We ran DFT (r2SCAN) on orthorhombic V₃WIr₄ (Pmmm) and found that its intraband plasma frequency is 5.69 eV, its Fermi-surface rms average of v_F is 4.49 ×10⁵ m/s, its λ × ρ_0 is 7.68 ×10⁻¹⁶ Ω m², its minimum plasma energy ħω_p is 4.82 eV, its largest intraband plasma frequency is 6.14 eV and its ρλ along the most favorable axis is 6.59 ×10⁻¹⁶ Ω m².
When electrons in Mg4TiN4 (P-1) is calculated with r²SCAN + SOC, the thermopower S with 1e+18 carriers/cm³ at 300 K is -408 uV/K, the thermopower S with 1e+19 carriers/cm³ at 300 K is -217 uV/K and the thermopower S with 1e+20 carriers/cm³ at 300 K is -72 uV/K.